Simulation summary

r²SCAN+rVV10 run on PdPtSe4 [C2/m, no. 12] finished: interband ε2 (3 eV) = 13, interband ε2 (5 eV) = 4.3
DFT-r2SCAN run on Mo2AlC MAX phase (remark: metallic, and in good metals electrons carry most of the heat) finished: electronic thermal conductivity by Wiedemann Franz at 300 K = 46 W/(m K), bulk over shear modulus = 1.61, longitudinal sound speed = 7.25 km/s, transverse sound speed = 4.22 km/s, mean sound speed = 4.68 km/s, Debye temperature = 590 K, minimum lattice thermal conductivity = 1.6 W/(m K)
DFT-HSE06 run on manganese dihydrogen diphosphate [C2/c, no. 15] finished: electronic permittivity = 2.56, refractive index = 1.60, birefringence = 0.076, reflectance below the gap = 0.053, electronic polarisability = 10.6 Å³ per formula unit
DFT-r2SCAN run on Mn2IrSi [I-4m2, no. 119] finished: absorption of a small sphere in water (400 to 700 nm) = 10 μm²/μm³, absorption of a small sphere in water (700 to 1350 nm) = 3.9 μm²/μm³
r²SCAN+rVV10 run on C14H13N2O6V [P-1, no. 2] finished: electron effective mass = 31.00 m_e
DFT-HSE06 run on monoclinic WO3 [P21/c], interstitial Li finished: transition level above valence band (+1/0) = 2.90 eV, transition level below conduction band (+1/0) = 0.00 eV
DFT-HSE06 run on Ba2HfZrS6 [Fm-3m] finished: computed band gap = 1.31 eV
Boltzmann equation in r²SCAN run on barium dititanate [C2, no. 5] finished: share of the lattice thermal conductivity that is tunnelling between modes at 300 K by the Boltzmann equation in r2SCAN = 25.79 %, ratio of the lattice thermal conductivity in r2SCAN at 300 K in the best direction to that in the worst = 1.33, lattice thermal conductivity in r2SCAN at 300 K in the worst direction = 2.32 W/(m K), mean width of the phonons, as a share of their frequency, in r2SCAN at 300 K = 3.7 %, mean lattice thermal conductivity at 300 K by the Boltzmann equation in r2SCAN = 2.73 W/(m K) [measured: thermal conductivity = 0.0302 W/(cm K) (328.3 K)]